DFT results

Al1 Mn1 V6 (space group No. 38) was studied in r2SCAN meta-GGA, where its resistivity times mean free path along worst axis equals 16.1 ×10⁻¹⁶ Ω m² and its spin polarisation of current equals -22 %.

Ir1 Mg3 (space group No. 62) was studied in r2SCAN meta-GGA, where its resistivity times mean free path along worst axis equals 20.1 ×10⁻¹⁶ Ω m².

Within r2SCAN meta-GGA, In2 La1 Sn1 (space group No. 123) is found to have a resistivity times mean free path along worst axis of 12.6 ×10⁻¹⁶ Ω m².

Ag3 Mg2 S6 Sn1 (space group No. 12) was studied in r2SCAN meta-GGA, where its resistivity times mean free path along worst axis equals 36.4 ×10⁻¹⁶ Ω m².

Co2 Ni1 (space group No. 12) was studied in r2SCAN meta-GGA, where its resistivity times mean free path along worst axis equals 7.50 ×10⁻¹⁶ Ω m² and its spin polarisation of current equals 66 %.

Ni1 Pd2 Pt5 (space group No. 139) was studied in r2SCAN meta-GGA, where its resistivity times mean free path along worst axis equals 10.3 ×10⁻¹⁶ Ω m² and its spin polarisation of current equals 3 %.

Ba3 O7 Ru1 (space group No. 127) was studied in r2SCAN meta-GGA, where its resistivity times mean free path along worst axis equals 381 ×10⁻¹⁶ Ω m².

Within r2SCAN meta-GGA, V2PdN (space group Pmmn) is found to have a resistivity times mean free path along worst axis of 45.0 ×10⁻¹⁶ Ω m².

Within r²SCAN+rVV10, Bi1 Te1 Zr3 (space group No. 11) is found to have a resistivity times mean free path along worst axis of 30.3 ×10⁻¹⁶ Ω m².

Sc5TiPt6 (space group Immm) was studied in r2SCAN meta-GGA, where its resistivity times mean free path along worst axis equals 13.3 ×10⁻¹⁶ Ω m².

Cu6 Ge5 (space group No. 15) was studied in r2SCAN meta-GGA, where its resistivity times mean free path along worst axis equals 12.4 ×10⁻¹⁶ Ω m².

Within r2SCAN meta-GGA, ScRh2IrB (space group P4/mmm) is found to have a resistivity times mean free path along worst axis of 13.5 ×10⁻¹⁶ Ω m².

Al3 Co1 Cu1 Ni1 Zr3 (space group No. 174) was studied in r2SCAN meta-GGA, where its resistivity times mean free path along worst axis equals 171 ×10⁻¹⁶ Ω m².

Within r2SCAN meta-GGA, Ge2 Pd2 Pt3 (space group No. 12) is found to have a resistivity times mean free path along worst axis of 17.7 ×10⁻¹⁶ Ω m².

La4Y3 (space group Immm) was studied in r2SCAN meta-GGA, where its resistivity times mean free path along worst axis equals 40.6 ×10⁻¹⁶ Ω m².

Within r2SCAN meta-GGA, Au1 Mg3 Pd2 Sc3 (space group No. 189) is found to have a resistivity times mean free path along worst axis of 29.6 ×10⁻¹⁶ Ω m².

Within r2SCAN meta-GGA, SrRhPdSb2 (space group P4/nmm) is found to have a resistivity times mean free path along worst axis of 191 ×10⁻¹⁶ Ω m².

CaNiCu2 (space group R3m) was studied in r2SCAN meta-GGA, where its resistivity times mean free path along worst axis equals 22.4 ×10⁻¹⁶ Ω m².

Within r2SCAN meta-GGA, Cu1 Pd14 Te1 (space group No. 38) is found to have a resistivity times mean free path along worst axis of 19.0 ×10⁻¹⁶ Ω m² and a spin polarisation of current of -10 %.

Within r2SCAN meta-GGA, Cd1 Mg1 (space group No. 51) is found to have a resistivity times mean free path along worst axis of 15.4 ×10⁻¹⁶ Ω m².

Within r²SCAN+rVV10, Ni1 Te1 Zn1 (space group No. 160) is found to have a resistivity times mean free path along worst axis of 83.3 ×10⁻¹⁶ Ω m².

Within r2SCAN meta-GGA, Ga1 Ni1 Zn1 (space group No. 47) is found to have a resistivity times mean free path along worst axis of 12.5 ×10⁻¹⁶ Ω m².

Within r2SCAN meta-GGA, Sc2 Y1 (space group No. 63) is found to have a resistivity times mean free path along worst axis of 32.1 ×10⁻¹⁶ Ω m² and a spin polarisation of current of 5 %.

Within r2SCAN meta-GGA, Sc6AgTe2 (space group Pnma) is found to have a resistivity times mean free path along worst axis of 110 ×10⁻¹⁶ Ω m² and a spin polarisation of current of 19 %.

Ca1 Hf3 N6 Zr2 (space group No. 12) was studied in r2SCAN meta-GGA, where its resistivity times mean free path along worst axis equals 28.6 ×10⁻¹⁶ Ω m².

Within r2SCAN meta-GGA, Hf6 Ru1 Te2 (space group No. 189) is found to have a resistivity times mean free path along worst axis of 54.3 ×10⁻¹⁶ Ω m².

Within r2SCAN meta-GGA, Ag1 Ir1 O3 (space group No. 2) is found to have a resistivity times mean free path along worst axis of 352 ×10⁻¹⁶ Ω m².

Au5Zn3In (space group P63/mcm) was studied in r2SCAN meta-GGA, where its resistivity times mean free path along worst axis equals 14.0 ×10⁻¹⁶ Ω m².

Bi1 Rh2 Sn1 (space group No. 187) was studied in r2SCAN meta-GGA, where its resistivity times mean free path along worst axis equals 16.0 ×10⁻¹⁶ Ω m².

Ga2 In1 Zn1 (space group No. 11) was studied in r2SCAN meta-GGA, where its resistivity times mean free path along worst axis equals 10.2 ×10⁻¹⁶ Ω m².

Nb5 Pt3 (space group No. 65) was studied in r2SCAN meta-GGA, where its resistivity times mean free path along worst axis equals 16.7 ×10⁻¹⁶ Ω m².

As3 Au1 Te4 Y8 (space group No. 166) was studied in r²SCAN+rVV10, where its resistivity times mean free path along worst axis equals 42.4 ×10⁻¹⁶ Ω m² and its spin polarisation of current equals 19 %.